Computed values

OsYB2 (space group No. 62) was studied in r²SCAN, where its interband imaginary permittivity ε″ at 3 eV equals 12 and its interband imaginary permittivity ε″ at 5 eV equals 9.7.
ZrAsP (space group No. 62) was studied in r²SCAN, where its interband imaginary permittivity ε″ at 0.5 eV equals 31, its interband imaginary permittivity ε″ at 0.75 eV equals 31, its interband imaginary permittivity ε″ at 1 eV equals 27, its interband imaginary permittivity ε″ at 1.25 eV equals 20, its interband imaginary permittivity ε″ at 1.5 eV equals 20 and its interband imaginary permittivity ε″ at 2 eV equals 18.
Within r²SCAN, Sn2Pd2Y (space group No. 129) is found to have an interband imaginary permittivity ε″ at 0.5 eV of 30, an interband imaginary permittivity ε″ at 0.75 eV of 27, an interband imaginary permittivity ε″ at 1 eV of 26, an interband imaginary permittivity ε″ at 1.25 eV of 19, an interband imaginary permittivity ε″ at 1.5 eV of 18 and an interband imaginary permittivity ε″ at 2 eV of 10.
Within r²SCAN, In2LaBa (space group No. 123) is found to have an interband imaginary permittivity ε″ at 0.5 eV of 24, an interband imaginary permittivity ε″ at 0.75 eV of 20, an interband imaginary permittivity ε″ at 1 eV of 25, an interband imaginary permittivity ε″ at 1.25 eV of 28, an interband imaginary permittivity ε″ at 1.5 eV of 30 and an interband imaginary permittivity ε″ at 2 eV of 19.
Within r²SCAN, Ga3PdZr2 (space group No. 8) is found to have an interband imaginary permittivity ε″ at 0.5 eV of 64, an interband imaginary permittivity ε″ at 0.75 eV of 42, an interband imaginary permittivity ε″ at 1 eV of 31, an interband imaginary permittivity ε″ at 1.25 eV of 23, an interband imaginary permittivity ε″ at 1.5 eV of 20 and an interband imaginary permittivity ε″ at 2 eV of 18.
Within r²SCAN+rVV10, Y8Si3Te3Se (space group R-3m) is found to have an interband imaginary permittivity ε″ at 3 eV of 7.5 and an interband imaginary permittivity ε″ at 5 eV of 8.1.
Ga2Cu3 (space group No. 12) was studied in r²SCAN, where its interband imaginary permittivity ε″ at 3 eV equals 9.2 and its interband imaginary permittivity ε″ at 5 eV equals 8.9.
Within r²SCAN, Sn4CaSr (space group No. 216) is found to have an interband imaginary permittivity ε″ at 0.5 eV of 209, an interband imaginary permittivity ε″ at 0.75 eV of 51, an interband imaginary permittivity ε″ at 1 eV of 20, an interband imaginary permittivity ε″ at 1.25 eV of 12, an interband imaginary permittivity ε″ at 1.5 eV of 9.3 and an interband imaginary permittivity ε″ at 2 eV of 7.5.
Within r²SCAN, AgNiSrGe2 (space group No. 119) is found to have an interband imaginary permittivity ε″ at 3 eV of 11 and an interband imaginary permittivity ε″ at 5 eV of 6.9.
LaMnCuC (space group P4/nmm) was studied in r²SCAN, where its interband imaginary permittivity ε″ at 3 eV equals 12 and its interband imaginary permittivity ε″ at 5 eV equals 8.6.
Within r²SCAN, Zn2Ir3Si (space group No. 65) is found to have an interband imaginary permittivity ε″ at 0.5 eV of 24, an interband imaginary permittivity ε″ at 0.75 eV of 17, an interband imaginary permittivity ε″ at 1 eV of 14, an interband imaginary permittivity ε″ at 1.25 eV of 13, an interband imaginary permittivity ε″ at 1.5 eV of 15 and an interband imaginary permittivity ε″ at 2 eV of 15.
Zr2CN (space group No. 166) was studied in r²SCAN, where its interband imaginary permittivity ε″ at 0.5 eV equals 2.4, its interband imaginary permittivity ε″ at 0.75 eV equals 2.5, its interband imaginary permittivity ε″ at 1 eV equals 2.8, its interband imaginary permittivity ε″ at 1.25 eV equals 1.7, its interband imaginary permittivity ε″ at 1.5 eV equals 2.8 and its interband imaginary permittivity ε″ at 2 eV equals 2.8.
RuMn2Ta3 (space group No. 123) was studied in r²SCAN, where its interband imaginary permittivity ε″ at 3 eV equals 29 and its interband imaginary permittivity ε″ at 5 eV equals 17.
PdIrYSi2 (space group No. 119) was studied in r²SCAN, where its interband imaginary permittivity ε″ at 3 eV equals 8.5 and its interband imaginary permittivity ε″ at 5 eV equals 7.6.
In4Ca3Ge2 (space group No. 189) was studied in r²SCAN, where its interband imaginary permittivity ε″ at 3 eV equals 15 and its interband imaginary permittivity ε″ at 5 eV equals 4.1.
Sc2OsPt (space group Fm-3m) was studied in r²SCAN, where its interband imaginary permittivity ε″ at 0.5 eV equals 107, its interband imaginary permittivity ε″ at 0.75 eV equals 118, its interband imaginary permittivity ε″ at 1 eV equals 63, its interband imaginary permittivity ε″ at 1.25 eV equals 36, its interband imaginary permittivity ε″ at 1.5 eV equals 21 and its interband imaginary permittivity ε″ at 2 eV equals 11.
Within r²SCAN, Sr2PdO4 (space group I4/mmm) is found to have an interband imaginary permittivity ε″ at 0.5 eV of 1.3, an interband imaginary permittivity ε″ at 0.75 eV of 2.8, an interband imaginary permittivity ε″ at 1 eV of 9.1, an interband imaginary permittivity ε″ at 1.25 eV of 3.3, an interband imaginary permittivity ε″ at 1.5 eV of 6.3 and an interband imaginary permittivity ε″ at 2 eV of 3.0.
Within r²SCAN, BaPdGa2Ge (space group I4mm) is found to have an interband imaginary permittivity ε″ at 0.5 eV of 45, an interband imaginary permittivity ε″ at 0.75 eV of 22, an interband imaginary permittivity ε″ at 1 eV of 14, an interband imaginary permittivity ε″ at 1.25 eV of 15, an interband imaginary permittivity ε″ at 1.5 eV of 18 and an interband imaginary permittivity ε″ at 2 eV of 20.
Within r²SCAN, SnAl2Ru3 (space group No. 123) is found to have an interband imaginary permittivity ε″ at 3 eV of 12 and an interband imaginary permittivity ε″ at 5 eV of 5.4.
SnRh6Mg5 (space group No. 65) was studied in r²SCAN, where its interband imaginary permittivity ε″ at 3 eV equals 9.4 and its interband imaginary permittivity ε″ at 5 eV equals 6.7.
Within r²SCAN, Pt4RhNb (space group No. 65) is found to have an interband imaginary permittivity ε″ at 3 eV of 24 and an interband imaginary permittivity ε″ at 5 eV of 7.6.
Nb7B4C4 (space group No. 71) was studied in r²SCAN, where its interband imaginary permittivity ε″ at 3 eV equals 20 and its interband imaginary permittivity ε″ at 5 eV equals 12.
Within r²SCAN, OsY3 (space group No. 62) is found to have an interband imaginary permittivity ε″ at 3 eV of 14 and an interband imaginary permittivity ε″ at 5 eV of 5.9.
CaNiSiN (space group P4/nmm) was studied in r²SCAN, where its interband imaginary permittivity ε″ at 3 eV equals 6.4 and its interband imaginary permittivity ε″ at 5 eV equals 6.2.
Within r²SCAN+rVV10, Zr4BaTe8 (space group No. 166) is found to have an interband imaginary permittivity ε″ at 3 eV of 3.9 and an interband imaginary permittivity ε″ at 5 eV of 9.8.
SnNbRu2 (space group No. 139) was studied in r²SCAN, where its interband imaginary permittivity ε″ at 0.5 eV equals 4.9, its interband imaginary permittivity ε″ at 0.75 eV equals 6.2, its interband imaginary permittivity ε″ at 1 eV equals 9.8, its interband imaginary permittivity ε″ at 1.25 eV equals 11, its interband imaginary permittivity ε″ at 1.5 eV equals 19 and its interband imaginary permittivity ε″ at 2 eV equals 25.
Pt3K2CsP2 (space group No. 166) was studied in r²SCAN+rVV10, where its interband imaginary permittivity ε″ at 0.5 eV equals 15, its interband imaginary permittivity ε″ at 0.75 eV equals 25, its interband imaginary permittivity ε″ at 1 eV equals 11, its interband imaginary permittivity ε″ at 1.25 eV equals 8.9, its interband imaginary permittivity ε″ at 1.5 eV equals 7.9 and its interband imaginary permittivity ε″ at 2 eV equals 7.2.
Within r²SCAN+rVV10, Y8SiTe4Se3 (space group No. 166) is found to have an interband imaginary permittivity ε″ at 3 eV of 5.0 and an interband imaginary permittivity ε″ at 5 eV of 8.6.
Al3CuPd2La3 (space group No. 189) was studied in r²SCAN, where its interband imaginary permittivity ε″ at 0.5 eV equals 49, its interband imaginary permittivity ε″ at 0.75 eV equals 39, its interband imaginary permittivity ε″ at 1 eV equals 38, its interband imaginary permittivity ε″ at 1.25 eV equals 37, its interband imaginary permittivity ε″ at 1.5 eV equals 29 and its interband imaginary permittivity ε″ at 2 eV equals 21.
Within r²SCAN, Al4Fe3Mn (space group No. 123) is found to have an interband imaginary permittivity ε″ at 0.5 eV of 43, an interband imaginary permittivity ε″ at 0.75 eV of 52, an interband imaginary permittivity ε″ at 1 eV of 42, an interband imaginary permittivity ε″ at 1.25 eV of 32, an interband imaginary permittivity ε″ at 1.5 eV of 29 and an interband imaginary permittivity ε″ at 2 eV of 19.
PdHf2Si2 (space group No. 71) was studied in r²SCAN, where its interband imaginary permittivity ε″ at 0.5 eV equals 24, its interband imaginary permittivity ε″ at 0.75 eV equals 32, its interband imaginary permittivity ε″ at 1 eV equals 25, its interband imaginary permittivity ε″ at 1.25 eV equals 22, its interband imaginary permittivity ε″ at 1.5 eV equals 16 and its interband imaginary permittivity ε″ at 2 eV equals 15.
Within r²SCAN, GaIn3Mg2 (space group No. 25) is found to have an interband imaginary permittivity ε″ at 0.5 eV of 137, an interband imaginary permittivity ε″ at 0.75 eV of 71, an interband imaginary permittivity ε″ at 1 eV of 35, an interband imaginary permittivity ε″ at 1.25 eV of 27, an interband imaginary permittivity ε″ at 1.5 eV of 19 and an interband imaginary permittivity ε″ at 2 eV of 14.